At the GGA-PBEsol level, As2AuTl [C2/m, no. 12] shows a cell volume V of 184.6 Å³ and a number of atoms in the cell of 8.
At the r²SCAN level, MoRh [P4/mmm, no. 123] shows a cell volume V of 28.98 Å³ and a number of formula units Z of 1.
According to LDA, AlMg2NbO6 [R3, no. 146] has a cell volume V (hexagonal axes) of 296.4 Å³ and a number of atoms in the cell of 30.
According to LDA, CO2 [P6222] has a cell volume V (Z = 3) of 71.33 Å³.